Computed values

1. Cr2AgNaF8 [Immm]: PET-OMat-S (machine-learned potential) unit-cell volume (24 atoms) 347.5 Å³
2. Nb2HfN3 [Immm]: DFT (PBEsol) unit-cell volume (12 atoms) 130.0 Å³
3. NbTiN [P4/nmm]: rSCAN volume of the unit cell (6 atoms) 76.51 Å³
4. Pt2S3Se [C2/m]: r2SCAN+D3(BJ) unit cell volume (24 atoms) 492.4 Å³, volume per atom 20.52 Å³
5. spiroffite (Mn2Te3O8): r2SCAN+rVV10 cell volume (Z = 4) 794.0 Å³
6. Si3As4 [P-43m]: r2SCAN+rVV10 cell volume 149.5 Å³, number of atoms in the cell 7, volume per atom 21.35 Å³
7. Zn3BeSTe3 [R3m]: hybrid DFT (HSE06) volume of the unit cell (hexagonal axes, 24 atoms) 596.4 Å³, volume per atom 24.85 Å³
8. RuMn2Ba3O9 [R3m]: r2SCAN+U cell volume V (hexagonal axes) 602.6 Å³, number of atoms in the cell 45
9. CuAu2Pt3 [P-3m1]: DFT (PBEsol) unit cell volume 90.71 Å³, number of atoms in the cell 6
10. Zn3Cd4S2Se5 [R3m]: PET-OMat-S (machine-learned potential) unit-cell volume (hexagonal axes) 883.3 Å³, number of formula units Z 3, volume per atom 21.03 Å³
11. InYN2 [R-3m]: DFT (r2SCAN) unit cell volume (hexagonal axes) 163.3 Å³, number of atoms in the cell 12
12. NbMoCN [P3m1]: MACE-MPA-0 (machine-learned potential) cell volume V (4 atoms) 43.09 Å³
13. Ga7Ru8V7 [Cmmm]: DFT (LDA) volume of the unit cell (44 atoms) 577.3 Å³
14. C12H19BiN2O4S [Pc]: r2SCAN+rVV10 unit cell volume 793.3 Å³, number of formula units Z 2, volume per atom 10.17 Å³
15. FeSi2 [Fm-3m]: HSEsol cell volume (Z = 4) 147.5 Å³
16. Y2SnC6 [P-3m1]: r2SCAN+rVV10 unit cell volume (9 atoms) 127.8 Å³
17. SiGe [P3m1]: MACE-MPA-0 (machine-learned potential) volume of the unit cell 130.6 Å³, number of formula units Z 3
18. CrCuF5 [C2/c]: DFT (r2SCAN) cell volume 337.1 Å³, number of atoms in the cell 28, volume per atom 12.04 Å³
19. In3PtBa [I4mm]: DFT (r2SCAN) volume of the conventional unit cell 270.7 Å³, number of atoms in the cell 10
20. GaYGe [P3m1]: r2SCAN+D3(BJ)-ATM volume of the unit cell (Z = 1) 62.20 Å³
21. InCs2H5 [P4/mmm]: DFT (PBEsol) unit cell volume (Z = 1) 167.5 Å³
22. MnTaP [Pnma]: DFT (PBE) conventional cell volume (Z = 4) 155.8 Å³
23. SnCdPb2Se2S2 [Pm]: DFT (PBEsol) volume of the unit cell 597.5 Å³, number of formula units Z 3
24. GaZnPtMn [I-4m2]: DFT (r2SCAN) volume of the unit cell 114.8 Å³, number of formula units Z 2, volume per atom 14.35 Å³
25. Sr7NdAl4Ta4O24 [P-43m]: DFT (r2SCAN) cell volume 471.6 Å³, number of formula units Z 1
26. Bi4Nb [P4/mcc]: r2SCAN+rVV10 unit cell volume 299.7 Å³, number of formula units Z 2
27. GaHg2NaS4 [I-42m]: revTPSS volume of the conventional unit cell (Z = 2) 398.5 Å³, volume per atom 24.91 Å³
28. LiRhSe2 [P-3m1]: DFT (r2SCAN) unit cell volume 72.12 Å³, number of formula units Z 1
29. Sn2Pb3Se2Te3 [I4mm]: DFT (r2SCAN) cell volume (20 atoms) 638.8 Å³
30. Hf2PNSe [P-3m1]: r2SCAN+rVV10 cell volume (10 atoms) 183.5 Å³
31. NiFeP4 [P2/m]: r2SCAN+rVV10 conventional cell volume 78.96 Å³, number of atoms in the cell 6, volume per atom 13.16 Å³
32. AgAl [P4/mmm]: MACE-MPA-0 (machine-learned potential) volume of the unit cell (Z = 1) 33.52 Å³